Computed values

[r²SCAN+rVV10 shifted to the HSE06 gap] monoclinic Br₄I₂TcTl₂ (C2/m): n(0) = 2.48, electronic part of the relative permittivity (ε_el) = 6.13, n(589 nm) = 2.93, zero-frequency electronic birefringence Δn(0) = 0.045, birefringence at 589 nm = 0.145, threshold energy for direct absorption of 1 per micrometer = 2.21 eV